DFT results

Q: What does r2SCAN+rVV10 give for La5Y3P8 (space group R-3m)?
A: The formation energy relative to the convex hull is 21 meV per atom, the cohesion energy is 5.73 eV/atom, the total density of states (TDOS) at EF is 0.04 per eV per atom, the Sommerfeld parameter γ from the bare DOS at EF is 1.6 mJ/(mol K²) and the mass per unit volume is 4.86 g cm⁻³.

Q: What does r2SCAN give for Ba2Mg4In3Sn (space group P-4m2, tetragonal)?
A: The formation energy relative to the convex hull is 65 meV per atom, the cohesion energy is 2.54 eV/atom, the total density of states (TDOS) at EF is 0.53 per eV per atom, the Sommerfeld parameter γ from the bare DOS at EF is 12.4 mJ/(mol K²), the mass per unit volume is 4.66 g cm⁻³ and the formation enthalpy with spin-orbit coupling is -0.407 eV/atom.